Computed values

Calculations on Nb2WSeS5 in Cm with r²SCAN+rVV10 yield a Vzz at the Nb nucleus of -5.95 ×10²¹ V/m², a quadrupole asymmetry parameter for niobium of 0.20, a magnitude of the Nb quadrupole coupling constant of 46.0 MHz, a max. NQR freq. (Nb) of 7.65 MHz, a Vzz at the W nucleus of -18.8 ×10²¹ V/m² and a quadrupole asymmetry parameter for tungsten of 0.11.
With r2SCAN, we obtain for Li2MgCdP2 in I-42d, no. 122 a formation energy of -0.7 eV/atom.
With HSE06, we obtain for Mg3O2(OH)2 in P-3m1, no. 164 a calculated band gap of 6.0 eV.
With r²SCAN+rVV10, we obtain for C3H13Cl2N3OPt in P-1 a hole mass along the b-axis of 0.40 m_0.
With r2SCAN, we obtain for Mg2Ir5GaB2(210) in P4/mbm, no. 127 (Ir2B2-terminated, with Ir beneath and, on the other side, Mg-terminated, with Mg and Ir3Ga beneath) a mean E_surf of 2.19 J/m2 and an average tensile surface stress (τ11 + τ22)/2 of 1.6 N/m.
Calculations on NaMgZnF6 in P42nm, no. 102 with r2SCAN yield a μ0M of 0.11 T and a spin polarization at the Fermi level of -100 %.
With HSE06, we obtain for substitutional Al on the Ge site (Al(Ge)) in orthorhombic zinc germanium nitride (remark: further charges may be stable) a (0/1-) thermodynamic transition level above the valence band edge of 0.19 eV and a (0/1-) thermodynamic transition level below the conduction band edge of 3.06 eV.
With r²SCAN shifted to the HSE06 gap, we obtain for NaBaAgGeS4 in I-4, no. 82 a calculated offset of the absorption onset above the band gap of 0.62 eV, a direct absorption onset at α = 10 μm⁻¹ of 3.64 eV, an α_dir(589 nm) of 0.00 per μm and a theoretical maximum power conversion efficiency of a 0.5 μm thick solar cell from direct absorption of 2.6 %.